Calculated properties

r2SCAN+rVV10 gives Li2B2O4(OH)4 in P21/c, no. 14 a unit cell volume of 266.2 Å³ and a number of atoms in the cell of 32.

LDA predicts that aluminum telluride (AlTe) in P63/mmc, no. 194 has a volume of the unit cell (4 atoms) of 95.61 Å³.

revPBE predicts that rock-salt CaO has a volume of the conventional unit cell (Z = 4) of 115.8 Å³.

r2SCAN+U gives ZrTiMoO6 in Pc a cell volume V of 209.5 Å³ and a number of atoms in the cell of 18.

r2SCAN+rVV10 predicts that SD-Li2PO2N has a conventional cell volume (Z = 4) of 225.8 Å³.

HSE06 predicts that AlSi2C2N in P3m1, no. 156 has a unit-cell volume of 62.04 Å³ and a number of formula units Z of 1.

HISS predicts that Al4PAsSb2 in Pmm2, no. 25 has a cell volume of 200.1 Å³ and a number of formula units Z of 1.

SevenNet-l3i5 (machine-learned potential) gives the Mn-Co-Al compound MnCo3Al2 in P4/mmm, no. 123 a volume of the conventional unit cell of 69.29 Å³ and a number of formula units Z of 1.